{"compound": "glassy Al₂SiO₅", "system": "Cl_O center, site average", "method": "HSE06", "remark": "this method failed its lab check; a learned potential made the glass; HSE06 spreads holes too much in silica; the carrier often lies away from the defect", "transition level above valence band (+1/0) [eV]": 4.78, "transition level below conduction band (+1/0) [eV]": 0.96, "transition level above valence band (0/-1) [eV]": 4.07, "transition level below conduction band (0/-1) [eV]": 1.67, "transition level above valence band (+1/-1) [eV]": 4.42, "transition level below conduction band (+1/-1) [eV]": 1.31}
{"compound": "NiPd₃S₄", "space_group": "P4₂/m", "method": "r2SCAN + spin-orbit coupling", "remark": "The undoped crystal's own electrons and holes change the coefficient by 10 μV/K or more up to 10¹⁸ per cm³ at 300 K, up to 10²⁰ at 600 K and up to 10²¹ at 900 K, and the second set's often at heavier doping and lower temperature too. Those values, of which some even have their sign reversed, hang on the gap, and on giving electrons and holes the same relaxation time. r2SCAN usually makes a gap too narrow. HSE06 gives these bands a gap of 1.06 eV", "undoped conductivity over relaxation time (300 K) [×10¹⁸ per Ω m s]": 0.013, "undoped conductivity over relaxation time (600 K) [×10¹⁸ per Ω m s]": 0.62, "undoped conductivity over relaxation time (900 K) [×10¹⁸ per Ω m s]": 2.8}
{"compound": "LuZnPO", "space_group": "R-3m", "system": "[0001] axis strained uniaxially by -1.2%", "method": "PBEsol", "energy relative to the unstrained cell [meV/atom]": 1.312, "uniaxial stress, positive in tension [GPa]": -2.151}
{"compound": "ZnO", "space_group": "Pm-3n", "method": "r²SCAN", "onset of strong absorption (10 per μm) [eV]": 3.447, "reflectance at 589 nm [%]": 10.51, "refractive index at 589 nm": 1.910, "extinction coefficient at 589 nm": 0.264, "refractive index at 193 nm": 1.835, "extinction coefficient at 193 nm": 0.366, "lab value": "ZnO (phase not stated): refractive index 2.01 (at 589 nm, hexagonal)"}
{"compound": "AgBiGe₂O₆", "space_group": "C2/c", "method": "r²SCAN", "hole mass (at 28° from [101]) [m_e]": 2.5, "hole mass (along b) [m_e]": 4.2, "hole mass (at 7° from [10−1]) [m_e]": 5.3}
{"compound": "RhPdGa₂", "space_group": "P4/mmm", "method": "r²SCAN", "electrons per atom (filled shells, Rh 4d)": 8.4, "band centre from the Fermi level (filled shells, Rh 4d) [eV]": -2.97, "electrons per atom (filled shells, Pd 4d)": 9.2, "band centre from the Fermi level (filled shells, Pd 4d) [eV]": -4.14, "electrons per atom (filled shells, Ga 4s)": 1.0, "band centre from the Fermi level (filled shells, Ga 4s) [eV]": -7.93}
{"compound": "PbZrO₄", "space_group": "I4₁/a", "system": "mobile electrons", "method": "r2SCAN + spin-orbit coupling", "highest power factor over relaxation time (300 K) [×10¹⁰ W/(m K² s)]": 2.6, "highest power factor over relaxation time (600 K) [×10¹⁰ W/(m K² s)]": 8.1, "highest power factor over relaxation time (900 K) [×10¹⁰ W/(m K² s)]": 19}
{"compound": "Hf₂Cu₂Sn", "space_group": "Cmmm", "method": "r²SCAN", "permittivity at 633 nm (ε1)": 4.5, "permittivity at 633 nm (ε2)": 23}
{"compound": "VRu₃", "space_group": "Pm-3m", "method": "MS-B86bl", "formation energy [eV/atom]": -0.10}
{"compound": "SiO₂ covered by MoRe", "method": "r2SCAN with HSE06 band edges", "remark": "a learned potential made the glass; doubtful", "hole barrier [eV]": 5.05}
{"compound": "TaNb2Rh3", "space_group": "P4/mmm", "method": "r2SCAN+rVV10", "formation energy [eV/atom]": -0.47}
{"compound": "Pd₂AuBi₂", "space_group": "P4/mbm", "method": "r²SCAN", "field gradient Vzz (Pd) [×10²¹ V/m²]": 3.40, "field gradient's asymmetry (Pd)": 0.02, "quadrupole coupling size (Pd) [MHz]": 54.2, "highest NQR line (Pd) [MHz]": 16.3, "field gradient Vzz (Bi) [×10²¹ V/m²]": 26.6, "field gradient's asymmetry (Bi)": 0.48}